First-principles data

HfNa2O6Te (R-3) by r²SCAN => avg. Bader charge (Na) 0.89 e, avg. Bader charge (Hf) 2.75 e, avg. Bader charge (Te) 3.55 e, avg. Bader charge (O) -1.35 e